First-principles data

[r2SCAN+rVV10 with HSE06 band edges] Ba2ZnN2(001) [I4/mmm] deposited on Al2O3(100) [C2/m]: valence offset (film less substrate) = 3.40 eV, conduction offset (film less substrate) = -2.05 eV
[r2SCAN] ZnMgSe2 [Pmc2_1]: refractive indices for light polarised (along a) = 2.281, refractive indices for light polarised (along b) = 2.251, refractive indices for light polarised (along c) = 2.283
[r2SCAN+U] CaLaCoFeO6 [Pc]: field gradient Vzz (Ca) = -1.94 ×10²¹ V/m², field gradient's asymmetry (Ca) = 0.48, quadrupole coupling size (Ca) = 1.91 MHz, highest NQR line (Ca) = 0.401 MHz, field gradient Vzz (La) = -9.25 ×10²¹ V/m², field gradient's asymmetry (La) = 0.54
[r2SCAN] Sc3Te2Se2 [C2/m]: energy of formation = -1.71 eV per atom
[r2SCAN] Al3Cu5 [Cmmm]: nearest neighbours (Cu–Al) = 2.47 Å, nearest neighbours (Cu–Cu) = 2.53 Å
[r2SCAN+rVV10] melt-quenched amorphous Si0.77Y0.23O0.809N0.717 (remark: a learned potential made the glass): harmonic heat capacity (500 K) = 0.777 J/(g K), harmonic heat capacity (600 K) = 0.825 J/(g K)
[r2SCAN+rVV10 with HSE06 band edges] TiSi2(001) [Cmcm] on top of MgB4(001) [Pnma] (remark: this method failed a lab check: a barrier's change between two metals on one substrate): electron barrier = 0.72 eV, hole barrier = -0.05 eV
[r2SCAN+rVV10] C10H8Dy2N4O14S [C2/c]: electron mass within layers = 5.0 m_e, electron density of states mass = 5.8 m_e, effective density of conduction states at 300 K = 3.5e+20 per cm³, distance to the next conduction band = 0.00 eV, hole mass = 3.9 m_e, hole mass within layers = 2.7 m_e